First-principles data

At the GFN1-xTB (tight binding) level, NiSi2 (space group Fm-3m) shows a unit cell volume (12 atoms) of 179.5 Å³ and a volume per atom of 14.96 Å³.
At the r2SCAN meta-GGA level, TmFe6Sn6 (space group P6/mmm) shows a unit cell volume of 225.8 Å³, a number of atoms in the cell of 13 and a volume per atom of 17.37 Å³.
At the r2SCAN meta-GGA level, Mg$_4$Hf$_3$ZrCu$_3$AgIn$_4$ (space group R3m) shows a volume of the conventional unit cell (hexagonal axes) of 915.9 Å³, a number of formula units Z of 3 and a volume per atom of 19.08 Å³.
According to PET-OMat-S (machine-learned potential), ordered CsCl$_{0.6}$Br$_{0.4}$ (space group Immm) has a cell volume of 936.9 Å³ and a number of atoms in the cell of 20.
According to PET-OMat-S+D3(BJ) (machine-learned potential), ordered Bi$_2$Te$_{0.5}$Se$_{2.5}$ (space group Cm) has a unit cell volume (20 atoms) of 585.4 Å³.
According to DFT (PBEsol), ordered Mg$_{0.75}$Zn$_{0.25}$Se (space group R$\bar{3}$m) has a unit cell volume (hexagonal axes) of 474.2 Å³ and a number of atoms in the cell of 24.
At the PBE+U level, CrSeO$_5$ (space group P4/n) shows a unit cell volume (Z = 2) of 161.8 Å³.
At the DFT (PBEsol) level, RbSn2PCl6 (space group P4/mmm) shows a cell volume V of 299.6 Å³ and a number of atoms in the cell of 10.